formula	space group	system	functional	remark	result
MgLa2GeO6	R-3	-	r2SCAN	-	unit-cell parameter a 5.521 angstrom; cell length c 13.33 angstrom
zinc orthosilicate-III(011) surface	Pnma	outermost layer O, subsurface Zn, O and ZnO, from the bulk band edges	r2SCAN	-	valence band maximum below the vacuum level 7.5 eV
monoclinic CrGe$_{2}$Li$_{6}$Mg$_{3}$O$_{12}$	Pm	-	r2SCAN+U	the magnetic order is undecided	site magnetic moment (max.) 1.54 μ_B; μ_0M_s 0.09 T; ferromagnetic stabilization energy relative to the lowest competing magnetic order 0.0 meV per magnetic atom
CaZn7O8	P3m1	-	SevenNet-l3i5 (machine-learned potential)	-	incompressibility 119 GPa